r²SCAN run on Au4O(SO4) [P-4] finished: net spin moment = 0.0 μB per atom
r²SCAN run on cubic intermetallic NaIn2 [F-43m] finished: net spin moment = 0.0 μB per atom
r²SCAN+rVV10 run on cubic intermetallic PrMgAl4 [F-43m] (remark: 4f moments left out) finished: net spin moment = 0.0 μB per atom
r²SCAN+rVV10 run on NbMo2Al [Ama2] finished: net spin moment = 0.0 μB per atom